Computed values

hexagonal MgPb5 (space group P-62m) by HSE → cell volume V (6 atoms) 177.6 Å³, volume per atom 29.59 Å³
triclinic CoGe2K4O7 (space group P-1) by PBE+U → unit cell volume 265.4 Å³, number of formula units Z 1
hexagonal CGe2Mo2 (space group P63/mmc) by r²SCAN → cell volume 146.9 Å³, number of atoms in the cell 10
orthorhombic Ba4P2S (space group Cmce) by HISS+SOC → cell volume V 1075 Å³, number of formula units Z 4